Computed values

Within r²SCAN0, BPO4 (C2221) is found to have a unit cell volume (Z = 4) of 242.9 Å³ and a volume per atom of 10.12 Å³.
Within r2SCAN, Sm$_{3}$Cu$_{2}$O$_{6}$ (I4/mmm) is found to have a cell volume of 283.8 Å³ and a number of formula units Z of 2.